DFT results

When TiTe2 (P63mc) (at the lattice parameters of ZrTe2) is calculated with PBEsol+DMFT, the Sommerfeld constant is 4.617 mJ/(mol K²).
When Ir4Ce2LiSi3 (P-4m2) is calculated with r2SCAN meta-GGA, the ΔE_hull is 0.0 meV atom⁻¹, the energy of cohesion is 6.21 eV atom⁻¹, the density of states at the Fermi energy is 0.98 per eV per atom, the γ_bare is 23.2 mJ/(mol K²), the theoretical density is 11.15 g/cm^3 and the ΔE_f with SOC is -0.997 eV atom⁻¹.
We ran PBEsol+DMFT on PdCo3Ni2 (P-6m2) and found that its Sommerfeld constant is 155.88 mJ/(mol K²).
We ran r2SCAN meta-GGA on Yb3Ge8 (P-1) and found that its ΔE_hull is 17 meV atom⁻¹, its energy of cohesion is 3.84 eV atom⁻¹, its density of states at the Fermi energy is 0.64 per eV per atom, its γ_bare is 16.6 mJ/(mol K²), its theoretical density is 7.82 g/cm^3 and its ΔE_f with SOC is -0.472 eV atom⁻¹.
We ran r2SCAN meta-GGA on Pd6Ge2As (P-62m) and found that its ΔE_hull is 5 meV atom⁻¹, its energy of cohesion is 4.39 eV atom⁻¹, its density of states at the Fermi energy is 0.18 per eV per atom, its γ_bare is 3.78 mJ/(mol K²) and its theoretical density is 10.43 g/cm^3.
When ZnMoNbTi (110) (P4mm) (thickness t = 6.9 Å) is calculated with PBEsol+DMFT, the Sommerfeld constant is 12.640 mJ/(mol K²).
When YLaB12 (Fm-3m) is calculated with r2SCAN meta-GGA, the ΔE_hull is 10 meV atom⁻¹, the energy of cohesion is 6.42 eV atom⁻¹, the density of states at the Fermi energy is 0.12 per eV per atom, the γ_bare is 3.9 mJ/(mol K²) and the theoretical density is 4.24 g/cm^3.
When VNbMoP3 (R3) (-0.8% biaxial strain in the (0001) plane) is calculated with PBEsol+DMFT, the Sommerfeld constant is 8.868 mJ/(mol K²).
When RhSb (P63/mmc) is calculated with PBEsol+DMFT, the Sommerfeld constant is 2.316 mJ/(mol K²).
We ran PET-OMAD-S (machine-learned potential) on theta-Al2Cu (I4/mcm) and found that its average linear thermal expansion coefficient at 300 K is 17.74 ×10⁻⁶ K⁻¹, its mean Gruneisen parameter ⟨γ⟩ (300 K) is 2.040, its constant-pressure heat capacity (Cp) at 300 K is 71.31 J/(mol K) and its entropy at 298.15 K is 87.21 J/(mol K). Experimentally, it has a linear thermal expansion coefficient of 16.1 10⁻⁶/K and a heat capacity of 73.56 J/(mol K) (290 to 373 K, mean over 17-100 C).
We ran PBEsol+DMFT on NiZrHf2Si4 (Pmm2) and found that its Sommerfeld constant is 6.840 mJ/(mol K²).
When FeMn7Ca5Sr3O24 (Cm) is calculated with r²SCAN+U, the ΔE_hull is 40 meV atom⁻¹, the density of states at the Fermi energy is 0.04 per eV per atom, the γ_bare is 3.6 mJ/(mol K²) and the theoretical density is 5.02 g/cm^3.